First-principles data

[r²SCAN] Ag4Au4Sn (space group I4/mmm): N(EF) including spin-orbit coupling = 0.29 per eV per atom
[r²SCAN] Cr1 Pd2 Pt5 (space group #139): N(EF) including spin-orbit coupling = 1.26 per eV per atom